Calculated properties

We ran r2SCAN+rVV10 on a-HfBaSiLaOxNy (Hf:Ba:Si:La = 50:24:18:8, O:N = 58:42) (remark: a learned potential made the glass) and found that its harmonic vibrational heat capacity per unit mass at 500 K is 0.335 J/g·K and its harmonic vibrational heat capacity per unit mass at 600 K is 0.347 J/g·K. We ran r2SCAN on Co0.67Fe0.05Si0.12B0.16 amorphous alloy (remark: a learned potential made the glass) and found that its harmonic vibrational heat capacity per unit mass at 500 K is 0.497 J/g·K and its harmonic vibrational heat capacity per unit mass at 600 K is 0.506 J/g·K. When amorphous As36Ga6Te58 is calculated with r2SCAN+rVV10 (remark: a learned potential made the glass), the harmonic vibrational heat capacity per unit mass at 500 K is 0.234 J/g·K and the harmonic vibrational heat capacity per unit mass at 600 K is 0.235 J/g·K. When a-Al0.74B0.26O1.5 is calculated with r2SCAN+rVV10 (remark: a learned potential made the glass), the harmonic vibrational heat capacity per unit mass at 100 K is 0.232 J/g·K, the harmonic vibrational heat capacity per unit mass at 150 K is 0.406 J/g·K, the harmonic vibrational heat capacity per unit mass at 200 K is 0.563 J/g·K, the harmonic vibrational heat capacity per unit mass at 250 K is 0.695 J/g·K, the harmonic vibrational heat capacity per unit mass at room temperature is 0.803 J/g·K and the harmonic vibrational heat capacity per unit mass at 400 K is 0.960 J/g·K. We ran r2SCAN+rVV10 on a-Si0.81Al0.13B0.06O1.905 (remark: a learned potential made the glass) and found that its harmonic vibrational heat capacity per unit mass at 100 K is 0.267 J/g·K, its harmonic vibrational heat capacity per unit mass at 150 K is 0.419 J/g·K, its harmonic vibrational heat capacity per unit mass at 200 K is 0.548 J/g·K, its harmonic vibrational heat capacity per unit mass at 250 K is 0.656 J/g·K, its harmonic vibrational heat capacity per unit mass at room temperature is 0.747 J/g·K and its harmonic vibrational heat capacity per unit mass at 400 K is 0.887 J/g·K. When a-Hf0.88Ti0.12O2 is calculated with r2SCAN+rVV10 (remark: a learned potential made the glass), the harmonic vibrational heat capacity per unit mass at 500 K is 0.342 J/g·K and the harmonic vibrational heat capacity per unit mass at 600 K is 0.354 J/g·K. When a-Sn0.52Zn0.28Ge0.2O1.72 is calculated with r2SCAN+rVV10 (remark: a learned potential made the glass), the harmonic vibrational heat capacity per unit mass at 100 K is 0.177 J/g·K, the harmonic vibrational heat capacity per unit mass at 150 K is 0.263 J/g·K, the harmonic vibrational heat capacity per unit mass at 200 K is 0.329 J/g·K, the harmonic vibrational heat capacity per unit mass at 250 K is 0.380 J/g·K, the harmonic vibrational heat capacity per unit mass at room temperature is 0.417 J/g·K and the harmonic vibrational heat capacity per unit mass at 400 K is 0.466 J/g·K. When a-Hf0.67Lu0.18Ta0.09La0.06O1.925 is calculated with r2SCAN+rVV10 (remark: a learned potential made the glass), the harmonic vibrational heat capacity per unit mass at 500 K is 0.317 J/g·K and the harmonic vibrational heat capacity per unit mass at 600 K is 0.327 J/g·K. We ran r2SCAN+rVV10 on a-Al0.28Si0.27K0.25B0.2O1.385 (remark: a learned potential made the glass) and found that its harmonic vibrational heat capacity per unit mass at 100 K is 0.334 J/g·K, its harmonic vibrational heat capacity per unit mass at 150 K is 0.476 J/g·K, its harmonic vibrational heat capacity per unit mass at 200 K is 0.593 J/g·K, its harmonic vibrational heat capacity per unit mass at 250 K is 0.690 J/g·K, its harmonic vibrational heat capacity per unit mass at room temperature is 0.771 J/g·K and its harmonic vibrational heat capacity per unit mass at 400 K is 0.892 J/g·K. We ran r2SCAN+rVV10 on a-Nb0.62Ti0.23Zr0.15O2.31 (remark: a learned potential made the glass) and found that its harmonic vibrational heat capacity per unit mass at 500 K is 0.610 J/g·K and its harmonic vibrational heat capacity per unit mass at 600 K is 0.633 J/g·K. We ran r2SCAN+rVV10 on a-Ge0.46Te0.54 (remark: a learned potential made the glass) and found that its harmonic vibrational heat capacity per unit mass at 100 K is 0.194 J/g·K, its harmonic vibrational heat capacity per unit mass at 150 K is 0.218 J/g·K, its harmonic vibrational heat capacity per unit mass at 200 K is 0.229 J/g·K, its harmonic vibrational heat capacity per unit mass at 250 K is 0.234 J/g·K, its harmonic vibrational heat capacity per unit mass at room temperature is 0.237 J/g·K and its harmonic vibrational heat capacity per unit mass at 400 K is 0.240 J/g·K. When a-Zn0.65W0.2Ga0.15O1.475 is calculated with r2SCAN+rVV10 (remark: a learned potential made the glass), the harmonic vibrational heat capacity per unit mass at 100 K is 0.205 J/g·K, the harmonic vibrational heat capacity per unit mass at 150 K is 0.284 J/g·K, the harmonic vibrational heat capacity per unit mass at 200 K is 0.342 J/g·K, the harmonic vibrational heat capacity per unit mass at 250 K is 0.386 J/g·K, the harmonic vibrational heat capacity per unit mass at room temperature is 0.419 J/g·K and the harmonic vibrational heat capacity per unit mass at 400 K is 0.462 J/g·K. We ran r2SCAN+rVV10 on a-As0.3Te0.59Se0.11 (remark: a learned potential made the glass) and found that its harmonic vibrational heat capacity per unit mass at 100 K is 0.186 J/g·K, its harmonic vibrational heat capacity per unit mass at 150 K is 0.209 J/g·K, its harmonic vibrational heat capacity per unit mass at 200 K is 0.219 J/g·K, its harmonic vibrational heat capacity per unit mass at 250 K is 0.224 J/g·K, its harmonic vibrational heat capacity per unit mass at room temperature is 0.227 J/g·K and its harmonic vibrational heat capacity per unit mass at 400 K is 0.230 J/g·K. We ran r2SCAN+rVV10 on a-Ge0.39Sb0.28Te0.13Se0.2 (remark: a learned potential made the glass) and found that its harmonic vibrational heat capacity per unit mass at 100 K is 0.194 J/g·K, its harmonic vibrational heat capacity per unit mass at 150 K is 0.226 J/g·K, its harmonic vibrational heat capacity per unit mass at 200 K is 0.240 J/g·K, its harmonic vibrational heat capacity per unit mass at 250 K is 0.248 J/g·K, its harmonic vibrational heat capacity per unit mass at room temperature is 0.252 J/g·K and its harmonic vibrational heat capacity per unit mass at 400 K is 0.257 J/g·K. We ran r2SCAN+rVV10 on a-Ge0.24Sb0.37Se0.39 (remark: a learned potential made the glass) and found that its harmonic vibrational heat capacity per unit mass at 500 K is 0.263 J/g·K and its harmonic vibrational heat capacity per unit mass at 600 K is 0.265 J/g·K. We ran r2SCAN+rVV10 on a-La0.51Al0.34Zr0.15O1.575 (remark: a learned potential made the glass) and found that its harmonic vibrational heat capacity per unit mass at 500 K is 0.484 J/g·K and its harmonic vibrational heat capacity per unit mass at 600 K is 0.500 J/g·K. We ran r2SCAN+rVV10 on a-In0.73Si0.27O1.635 (remark: a learned potential made the glass) and found that its harmonic vibrational heat capacity per unit mass at 500 K is 0.488 J/g·K and its harmonic vibrational heat capacity per unit mass at 600 K is 0.507 J/g·K. We ran r2SCAN+rVV10 on a-Zr0.62La0.38O1.81 (remark: a learned potential made the glass) and found that its harmonic vibrational heat capacity per unit mass at 500 K is 0.462 J/g·K and its harmonic vibrational heat capacity per unit mass at 600 K is 0.474 J/g·K. When a-SiYOxNy (Si:Y = 61:39, O:N = 80:20) is calculated with r2SCAN+rVV10 (remark: a learned potential made the glass), the harmonic vibrational heat capacity per unit mass at 100 K is 0.211 J/g·K, the harmonic vibrational heat capacity per unit mass at 150 K is 0.327 J/g·K, the harmonic vibrational heat capacity per unit mass at 200 K is 0.421 J/g·K, the harmonic vibrational heat capacity per unit mass at 250 K is 0.497 J/g·K, the harmonic vibrational heat capacity per unit mass at room temperature is 0.558 J/g·K and the harmonic vibrational heat capacity per unit mass at 400 K is 0.646 J/g·K. We ran r2SCAN+rVV10 on a-As0.09Sb0.19Te0.65Se0.07 (remark: a learned potential made the glass) and found that its harmonic vibrational heat capacity per unit mass at 100 K is 0.175 J/g·K, its harmonic vibrational heat capacity per unit mass at 150 K is 0.193 J/g·K, its harmonic vibrational heat capacity per unit mass at 200 K is 0.200 J/g·K, its harmonic vibrational heat capacity per unit mass at 250 K is 0.204 J/g·K, its harmonic vibrational heat capacity per unit mass at room temperature is 0.206 J/g·K and its harmonic vibrational heat capacity per unit mass at 400 K is 0.208 J/g·K. We ran r2SCAN+rVV10 on amorphous C58H37Si5 at 2.459 g/cm³ (remark: a learned potential made the glass; the glass is under strong stress) and found that its harmonic vibrational heat capacity per unit mass at 100 K is 0.138 J/g·K, its harmonic vibrational heat capacity per unit mass at 150 K is 0.293 J/g·K, its harmonic vibrational heat capacity per unit mass at 200 K is 0.466 J/g·K, its harmonic vibrational heat capacity per unit mass at 250 K is 0.649 J/g·K, its harmonic vibrational heat capacity per unit mass at room temperature is 0.832 J/g·K and its harmonic vibrational heat capacity per unit mass at 400 K is 1.17 J/g·K. We ran r2SCAN+rVV10 on a-Hf0.46La0.39Zr0.15O1.805 (remark: a learned potential made the glass) and found that its harmonic vibrational heat capacity per unit mass at 500 K is 0.356 J/g·K and its harmonic vibrational heat capacity per unit mass at 600 K is 0.366 J/g·K. When a-Hf0.39Al0.32Zr0.29O1.84 is calculated with r2SCAN+rVV10 (remark: a learned potential made the glass), the harmonic vibrational heat capacity per unit mass at 100 K is 0.143 J/g·K, the harmonic vibrational heat capacity per unit mass at 150 K is 0.225 J/g·K, the harmonic vibrational heat capacity per unit mass at 200 K is 0.292 J/g·K, the harmonic vibrational heat capacity per unit mass at 250 K is 0.344 J/g·K, the harmonic vibrational heat capacity per unit mass at room temperature is 0.383 J/g·K and the harmonic vibrational heat capacity per unit mass at 400 K is 0.434 J/g·K. We ran r2SCAN+rVV10 on a-Si0.61P0.25Al0.14O2.055 (remark: a learned potential made the glass; the cells have voids) and found that its harmonic vibrational heat capacity per unit mass at 500 K is 0.966 J/g·K and its harmonic vibrational heat capacity per unit mass at 600 K is 1.03 J/g·K. When a-Si0.66Al0.34O1.83 is calculated with r2SCAN+rVV10 (remark: a learned potential made the glass), the harmonic vibrational heat capacity per unit mass at 100 K is 0.265 J/g·K, the harmonic vibrational heat capacity per unit mass at 150 K is 0.421 J/g·K, the harmonic vibrational heat capacity per unit mass at 200 K is 0.552 J/g·K, the harmonic vibrational heat capacity per unit mass at 250 K is 0.662 J/g·K, the harmonic vibrational heat capacity per unit mass at room temperature is 0.754 J/g·K and the harmonic vibrational heat capacity per unit mass at 400 K is 0.892 J/g·K. We ran r2SCAN+rVV10 on a-SiBOxNy (Si:B = 60:40, O:N = 54:46) (remark: a learned potential made the glass) and found that its harmonic vibrational heat capacity per unit mass at 500 K is 1.05 J/g·K and its harmonic vibrational heat capacity per unit mass at 600 K is 1.14 J/g·K. We ran r2SCAN+rVV10 on a-Si–B–H (77 at.% Si, 18 at.% B and 5 at.% H, 2.435 g/cc) (remark: a learned potential made the glass) and found that its harmonic vibrational heat capacity per unit mass at 500 K is 0.928 J/g·K and its harmonic vibrational heat capacity per unit mass at 600 K is 0.960 J/g·K. We ran r2SCAN+rVV10 on a-Si0.84Ti0.16O2 (remark: a learned potential made the glass) and found that its harmonic vibrational heat capacity per unit mass at 500 K is 0.937 J/g·K and its harmonic vibrational heat capacity per unit mass at 600 K is 0.997 J/g·K. We ran r2SCAN+rVV10 on a-Sb0.33S0.67 (remark: a learned potential made the glass) and found that its harmonic vibrational heat capacity per unit mass at 100 K is 0.244 J/g·K, its harmonic vibrational heat capacity per unit mass at 150 K is 0.305 J/g·K, its harmonic vibrational heat capacity per unit mass at 200 K is 0.340 J/g·K, its harmonic vibrational heat capacity per unit mass at 250 K is 0.359 J/g·K, its harmonic vibrational heat capacity per unit mass at room temperature is 0.372 J/g·K and its harmonic vibrational heat capacity per unit mass at 400 K is 0.385 J/g·K. When a-Hf0.83Si0.17O2 is calculated with r2SCAN+rVV10 (remark: a learned potential made the glass), the harmonic vibrational heat capacity per unit mass at 500 K is 0.353 J/g·K and the harmonic vibrational heat capacity per unit mass at 600 K is 0.367 J/g·K. We ran r2SCAN+rVV10 on amorphous Hf67Nb33 oxide (remark: a learned potential made the glass) and found that its harmonic vibrational heat capacity per unit mass at 500 K is 0.379 J/g·K and its harmonic vibrational heat capacity per unit mass at 600 K is 0.392 J/g·K. When a-Ge0.24As0.37Se0.39 is calculated with r2SCAN+rVV10 (remark: a learned potential made the glass), the harmonic vibrational heat capacity per unit mass at 500 K is 0.322 J/g·K and the harmonic vibrational heat capacity per unit mass at 600 K is 0.324 J/g·K.